Crystal	Space group	Theory	Result
AgAlSe2	P-4m2	r2SCAN+rVV10	rms displacement along one axis at 298 K (Ag) 0.197 Å; rms displacement along one axis at 298 K (Al) 0.121 Å; rms displacement along one axis at 298 K (Se) 0.131 Å
6H-BaRuO3	-	DFT-r2SCAN	rms displacement along one axis at 298 K (Ba) 0.082 Å; rms displacement along one axis at 298 K (Ru) 0.056 Å; rms displacement along one axis at 298 K (O) 0.097 Å
alpha-Sc	-	DFT-r2SCAN	rms displacement along one axis at 298 K (Sc) 0.091 Å
skippenite (Bi2TeSe2)	-	r2SCAN+rVV10	rms displacement along one axis at 298 K (Bi) 0.119 Å; rms displacement along one axis at 298 K (Te) 0.105 Å; rms displacement along one axis at 298 K (Se) 0.113 Å
HgZnTe2	Pmn21	r2SCAN+rVV10	rms displacement along one axis at 298 K (Hg) 0.203 Å; rms displacement along one axis at 298 K (Zn) 0.148 Å; rms displacement along one axis at 298 K (Te) 0.143 Å
CeNF	P4/nmm	DFT-r2SCAN	rms displacement along one axis at 298 K (Ce) 0.063 Å; rms displacement along one axis at 298 K (N) 0.078 Å; rms displacement along one axis at 298 K (F) 0.103 Å
Y3BiO7	P-1	DFT-r2SCAN	rms displacement along one axis at 298 K (Y) 0.068 Å; rms displacement along one axis at 298 K (Bi) 0.056 Å; rms displacement along one axis at 298 K (O) 0.084 Å
Au2InGaO6	C2/c	DFT-r2SCAN	rms displacement along one axis at 298 K (Au) 0.061 Å; rms displacement along one axis at 298 K (In) 0.086 Å; rms displacement along one axis at 298 K (Ga) 0.071 Å; rms displacement along one axis at 298 K (O) 0.088 Å
Bi4Ti3O12	Pc	DFT-r2SCAN	rms displacement along one axis at 298 K (Bi) 0.094 Å; rms displacement along one axis at 298 K (Ti) 0.074 Å; rms displacement along one axis at 298 K (O) 0.096 Å
CaNiGe2O6	C2/c	r2SCAN+U	rms displacement along one axis at 298 K (Ca) 0.083 Å; rms displacement along one axis at 298 K (Ni) 0.070 Å; rms displacement along one axis at 298 K (Ge) 0.066 Å; rms displacement along one axis at 298 K (O) 0.084 Å
MgCdPu2O8	Cmmm	DFT-r2SCAN	rms displacement along one axis at 298 K (Mg) 0.083 Å; rms displacement along one axis at 298 K (Cd) 0.082 Å; rms displacement along one axis at 298 K (Pu) 0.063 Å; rms displacement along one axis at 298 K (O) 0.093 Å